Q: What does SG4 give for SbSeCl (C2) (remark: doubtful: it includes the strain energy of another functional's geometry)?
A: The relative energy vs. P21/m ordering is 80.48 meV per atom.